{"compound": "β-K2SO4-type rubidium tetrachlorocobaltate", "method": "r2SCAN+U+rVV10", "maximum on-site magnetic moment [μ_B]": 2.56, "magnetization [T]": 0.00, "min(E_non-FM) − EFM [meV per magnetic atom]": -1}
{"compound": "Bi3Mn2Sb3O14", "space_group": "R-3m", "method": "r2SCAN+U", "maximum on-site magnetic moment [μ_B]": 4.24, "magnetization [T]": 0.00, "min(E_non-FM) − EFM [meV per magnetic atom]": -4}
{"compound": "monoclinic LiCuNbO4 (lithium copper niobium oxide)", "space_group": "#15", "method": "r2SCAN+D4", "maximum on-site magnetic moment [μ_B]": 0.66, "magnetization [T]": 0.00, "min(E_non-FM) − EFM [meV per magnetic atom]": -4}
{"compound": "hexagonal RbAgFe2O4 (rubidium silver iron oxide)", "space_group": "#182", "method": "r2SCAN+U", "maximum on-site magnetic moment [μ_B]": 3.59, "magnetization [T]": 0.00, "min(E_non-FM) − EFM [meV per magnetic atom]": -376}
{"compound": "rhombohedral Cs3Mo2F9 (cesium molybdenum fluoride)", "space_group": "#160", "method": "r2SCAN+U", "maximum on-site magnetic moment [μ_B]": 1.62, "magnetization [T]": 0.00, "min(E_non-FM) − EFM [meV per magnetic atom]": -70}
{"compound": "orthorhombic NaRuO3 (sodium ruthenium oxide)", "space_group": "#62", "method": "r2SCAN+rVV10", "maximum on-site magnetic moment [μ_B]": 1.29, "magnetization [T]": 0.00, "min(E_non-FM) − EFM [meV per magnetic atom]": -152}
{"compound": "orthorhombic EuTaWB6 (europium tantalum tungsten boride)", "space_group": "#44", "method": "r2SCAN", "remark": "the magnetic order is undecided", "maximum on-site magnetic moment [μ_B]": 6.62, "magnetization [T]": 0.00, "abs(P(EF)) [%]": 0.0, "min(E_non-FM) − EFM [meV per magnetic atom]": -2}
{"compound": "FeNbN2", "space_group": "P63/mmc", "method": "r2SCAN", "maximum on-site magnetic moment [μ_B]": 3.43, "magnetization [T]": 0.00, "abs(P(EF)) [%]": 0.0, "min(E_non-FM) − EFM [meV per magnetic atom]": -107}
{"compound": "tetragonal intermetallic Pt2MnAl", "space_group": "#123", "method": "r2SCAN", "maximum on-site magnetic moment [μ_B]": 3.97, "magnetization [T]": 0.00, "abs(P(EF)) [%]": 0.0, "min(E_non-FM) − EFM [meV per magnetic atom]": -131}
{"compound": "orthorhombic NaCuFe2S4 (sodium copper iron sulfide)", "space_group": "#31", "method": "r2SCAN", "maximum on-site magnetic moment [μ_B]": 3.37, "magnetization [T]": 0.00, "min(E_non-FM) − EFM [meV per magnetic atom]": -490}
{"compound": "orthorhombic intermetallic LuY2Pt", "space_group": "#62", "method": "r2SCAN", "remark": "the magnetic order is undecided", "maximum on-site magnetic moment [μ_B]": 0.04, "magnetization [T]": 0.05, "abs(P(EF)) [%]": 21, "min(E_non-FM) − EFM [meV per magnetic atom]": 3}
{"compound": "CsEuF3", "space_group": "Pm-3m", "method": "r2SCAN+rVV10", "remark": "the magnetic order is undecided", "maximum on-site magnetic moment [μ_B]": 6.70, "magnetization [T]": 0.76, "abs(P(EF)) [%]": 90, "min(E_non-FM) − EFM [meV per magnetic atom]": 3}
{"compound": "tetragonal PuMn2Ge2 (plutonium manganese germanide)", "space_group": "#139", "method": "r2SCAN", "maximum on-site magnetic moment [μ_B]": 5.06, "magnetization [T]": 0.00, "abs(P(EF)) [%]": 0.0, "min(E_non-FM) − EFM [meV per magnetic atom]": -127}
{"compound": "orthorhombic AgNi3O4 (silver nickel oxide)", "space_group": "#65", "method": "r2SCAN+U", "maximum on-site magnetic moment [μ_B]": 1.68, "magnetization [T]": 0.00, "abs(P(EF)) [%]": 0.0, "min(E_non-FM) − EFM [meV per magnetic atom]": -60}
{"compound": "GdHTe", "space_group": "P63/mmc", "method": "r2SCAN", "maximum on-site magnetic moment [μ_B]": 6.91, "magnetization [T]": 0.00, "min(E_non-FM) − EFM [meV per magnetic atom]": -10}
{"compound": "trigonal NaGeOsO6", "space_group": "#149", "method": "r2SCAN", "maximum on-site magnetic moment [μ_B]": 0.35, "magnetization [T]": 0.00, "min(E_non-FM) − EFM [meV per magnetic atom]": -19}